| Crystal | Space group | Method | Bulk modulus B [GPa] |
|---|---|---|---|
| monoclinic Li2V3Si3O10 | C2/c | r2SCAN+U | 105 |
| alunite (KAl3(SO4)2(OH)6) | - | PET-OMAD, Reuss's bound at 300 K, on a structure that the potential relaxed and DFT didn't | 42 |
| cubic ScPtCo4 | F-43m | PBEsol | 203 |
| orthorhombic CuNiCoS4 | Imma | r2SCAN | 119 |
| HfTi5 | P-62m | r2SCAN | 115 |
| BaCaAg4S4 | C2/m | PBEsol | 65 |
| tetragonal Li3NbO4 | I4/mmm | r2SCAN | 118 |
| trigonal GeSn2S2Se4 | P3m1 | rVV10 | 35 |
| monoclinic K3LiIrO4 | C2/c | r2SCAN | 44 |
| Sc3HfAl2C2 | P3m1 | PBEsol | 103 |
| monoclinic La2IrGa2 | C2/m | r2SCAN | 68 |
| tetragonal Ag8Cu8Hg8Ge7VS32 | I-4 | r2SCAN | 69 |
| La2Ni2Ag | P4/mbm | PBEsol | 73 |
| K2MgHfO4 | P2/m | r2SCAN | 103 |
| tetragonal CsAgF3 | I4/mcm | r2SCAN | 45 |
| orthorhombic HfZr2Pt3Ga3 | Amm2 | PET-OMAD-S (machine-learned potential) | 157 |